Computed values

Calculations on Na2CdTe2 (#156) with PET-OMAD-S (machine-learned potential) yield a unit cell volume of 149.9 Å³, a number of formula units Z of 1 and a volume per atom of 29.99 Å³.

Calculations on NiPd6Cu7 (R-3) with r²SCAN yield a unit cell volume (hexagonal axes, 42 atoms) of 544.7 Å³ and a volume per atom of 12.97 Å³.